Computed values

When SbCl₅ (antimony(V) chloride) in No. 194 is calculated with PET-OMAD-S+D3(BJ) (machine-learned potential), the cell volume (12 atoms) is 344.4 Å³.
We ran DFT-r2SCAN on Co₃Ir in No. 194 and found that its unit cell volume is 94.24 Å³ and its number of formula units Z is 2.
When Cs₂SrCaI₆ in No. 225 is calculated with DFT-HSE06, the unit-cell volume is 2022 Å³ and the number of atoms in the cell is 40.
When Zn₂STe in No. 160 is calculated with PET-OMat-S (machine-learned potential), the cell volume (hexagonal axes) is 297.5 Å³ and the number of formula units Z is 3.
We ran r²SCAN+U on Ca₇Cu₈NiO₁₆ in No. 25 and found that its unit-cell volume is 371.5 Å³ and its number of atoms in the cell is 32.
We ran DFT-r2SCAN on Y₁₂Co₆Si in No. 204 and found that its unit cell volume is 898.3 Å³ and its number of atoms in the cell is 38.
When cinnabar (HgS) in P3221 is calculated with rev-vdW-DF2, the volume of the unit cell (Z = 3) is 145.7 Å³.
When CaFeH₃ in No. 221 is calculated with DFT-PBEsol, the cell volume V is 41.45 Å³, the number of formula units Z is 1 and the volume per atom is 8.289 Å³.
We ran DFT-r2SCAN on Ba₂TaN₃ in No. 15 and found that its conventional cell volume is 973.0 Å³, its number of atoms in the cell is 48 and its volume per atom is 20.27 Å³.
We ran DFT-r2SCAN on CsClO2 in Cmcm and found that its volume of the conventional unit cell is 369.8 Å³, its number of atoms in the cell is 16 and its volume per atom is 23.11 Å³.
We ran DFT-r2SCAN on WP₂ (tungsten diphosphide) in No. 36 and found that its conventional cell volume is 177.5 Å³ and its number of formula units Z is 4.
We ran DFT-PBEsol on KLiNb2O6 in C2 and found that its volume of the unit cell is 275.3 Å³ and its number of atoms in the cell is 20.